At the r2SCAN+U level, PbVWO6 [C2] shows an electric field gradient Vzz at Pb of -7.76 ×10²¹ V/m², a Pb-site field-gradient asymmetry parameter of 0.30, an electric field gradient Vzz at V of 5.07 ×10²¹ V/m², a V-site field-gradient asymmetry parameter of 0.25, a magnitude of e²qQ/h at the V site of 6.37 MHz and a highest V NQR frequency of 1.36 MHz.